Computed values

Task: estimate the PBEsol result for MoAuSe4 (P2/m).
Answer: unit cell volume 132.7 Å³ and number of formula units Z 1

Task: estimate the PET-OMAD-S (machine-learned potential) result for ordered AgBS0.5Se1.5 (P1).
Answer: unit cell volume (16 atoms) 283.9 Å³ and volume per atom 17.74 Å³

Q: What does r2SCAN give for MgHf3Ni8 (R3m)?
A: The unit cell volume (hexagonal axes) is 476.3 Å³, the number of formula units Z is 3 and the volume per atom is 13.23 Å³.

Q: What does PET-OMAD-S (machine-learned potential) give for In2Al4P3Sb3 (P3m1)?
A: The conventional cell volume is 314.7 Å³ and the number of atoms in the cell is 12.